First-principles data

Q: What does r2SCAN meta-GGA give for tetragonal strontium metatantalate in P4/mmm?
A: The centre wavenumber of the strongest Raman band is 64 cm^-1, the area % of the strongest Raman peak is 66, the absolute Raman scattering efficiency of the strongest line is 650 ×10⁻⁹ per cm per sr, the Raman scattering efficiency integrated over the whole spectrum is 980 ×10⁻⁹ per cm per sr and the ⟨ε∞⟩ is 4.71.

Task: estimate the r²SCAN+D3(BJ)-ATM result for rhombohedral Y5O in R-3m.
Answer: volume 26.4 A^3/atom

Task: estimate the r²SCAN+rVV10 result for trigonal CsAgGa2Cl8 in P-3.
Answer: m*_DOS (electrons) 0.48 m₀, electron effective density of states (Nc) at 300 K 8.3e+18 cm⁻³, ΔE to next CB 0.95 eV, hole eff. mass 8.9 m₀, DOS effective mass m*_DOS (holes) 13 m₀ and effective density of states at the valence band edge at 300 K 1.1e+21 cm⁻³

Q: What does r²SCAN+D3(BJ) give for C16H4Cl4N4 in P-1 (at 1 GPa)?
A: The CBM effective mass is 2.11 m₀.